Computed values

DFT-PBEsol gives Hf3Fe6Sn2C in P-3m1 a unit cell volume (12 atoms) of 159.6 Å³ and a volume per atom of 13.30 Å³.
SevenNet-l3i5 (machine-learned potential) predicts that W₂TiRuO₈ in #10 (remark: doubtful: it relaxed to a cell whose proportions differ from the given one's by over 8%) has a unit cell volume of 137.0 Å³ and a number of formula units Z of 1.
DFT-HSE06 gives Na4BaP2 in R-3m a unit cell volume (hexagonal axes) of 530.5 Å³ and a number of formula units Z of 3.
r²SCAN+U gives Ag5Mn2Cl12 in C2/m a unit cell volume (Z = 2) of 900.2 Å³.
PET-OMat-S (machine-learned potential) predicts that Pd₂Pt₂SeSTe₂ in #156 has a unit cell volume of 161.2 Å³, a number of formula units Z of 1 and a volume per atom of 20.15 Å³.
r²SCAN+rVV10 gives half-Heusler TiFeTe a unit cell volume (12 atoms) of 198.4 Å³.
DFT-PBE predicts that Mn₉Zn₇Sb₈ in #225 has a unit cell volume (96 atoms) of 1706 Å³ and a volume per atom of 17.77 Å³.
vdW-DF3-opt2 predicts that orthorhombic CrB has a unit cell volume of 66.00 Å³ and a number of formula units Z of 4.
SCAN+rVV10 gives In5PAs3Sb in Imm2 a unit cell volume (20 atoms) of 574.2 Å³ and a volume per atom of 28.71 Å³.
DFT-PBEsol predicts that MnCuGa in #189 has a unit cell volume (9 atoms) of 114.4 Å³.
r²SCAN+rVV10 predicts that RbTl₂Bi in #225 has a unit cell volume (Z = 4) of 535.5 Å³ and a volume per atom of 33.47 Å³.
r²SCAN+U predicts that BaCu2RhF8 in C2/m has a unit cell volume of 344.2 Å³ and a number of formula units Z of 2.
DFT-r2SCAN predicts that Ni₄Si₃ in #26 has a unit cell volume of 638.4 Å³, a number of formula units Z of 8 and a volume per atom of 11.40 Å³.
HSEsol predicts that clathrate-I Ge₁₉Sb₄I₄ has a unit cell volume (54 atoms) of 1268 Å³.
DFT (LDA) gives Zr₂MoGe₆ in #21 a unit cell volume (Z = 2) of 293.7 Å³.
rev-vdW-DF2 gives AuPF4 in Cmmm (remark: doubtful: it relaxed to a cell whose proportions differ from the given one's by over 8%) a unit cell volume (Z = 2) of 193.3 Å³.
HISS predicts that MgLa₂GaN in #123 has a unit cell volume (Z = 1) of 113.4 Å³.
DFT-r2SCAN gives CsAgBr2 in R-3m a unit cell volume (hexagonal axes, 12 atoms) of 404.7 Å³ and a volume per atom of 33.72 Å³.
optB86b-vdW predicts that A15 Nb₃Pb in #223 has a unit cell volume (Z = 2) of 151.8 Å³.
DFT-r2SCAN predicts that TbAsS in Pnma has a unit cell volume (Z = 4) of 251.2 Å³.
DFT (LDA) gives PbZnTe₂ in #166 a unit cell volume (hexagonal axes) of 322.1 Å³ and a number of atoms in the cell of 12.
DFT (LDA) gives SrCaGe₂ in #38 a unit cell volume of 201.9 Å³ and a number of formula units Z of 2.
vdW-DF-cx predicts that ZrRh₂Cu in #123 has a unit cell volume (4 atoms) of 58.40 Å³ and a volume per atom of 14.60 Å³.
CHGNet 0.3.0 (machine-learned potential) gives LuFeCrO₄ in #160 a unit cell volume (hexagonal axes, 21 atoms) of 266.4 Å³ and a volume per atom of 12.68 Å³.
DFT-PBEsol gives rock-salt PbSe in Fm-3m a unit cell volume (8 atoms) of 226.7 Å³.
r²SCAN+U predicts that Li₂VIO₇ in #2 has a unit cell volume of 261.6 Å³ and a number of atoms in the cell of 22.
DFT-HSE06 gives ideal beta-cristobalite SiO₂ a unit cell volume of 404.6 Å³ and a number of atoms in the cell of 24.
DFT-r2SCAN gives Ba₅AgZn₂ in #140 a unit cell volume (Z = 4) of 1304 Å³.
DFT-r2SCAN gives CaSn₂Se₃ in #71 a unit cell volume of 326.8 Å³ and a number of atoms in the cell of 12.
DFT-HSE06 gives BaSn₆ in #63 a unit cell volume of 954.3 Å³, a number of atoms in the cell of 28 and a volume per atom of 34.08 Å³.
HSEsol gives BaSr₂Tc₃O₉ in #139 a unit cell volume (60 atoms) of 733.8 Å³.
rVV10 gives USeO₅ in #11 a unit cell volume (14 atoms) of 214.3 Å³.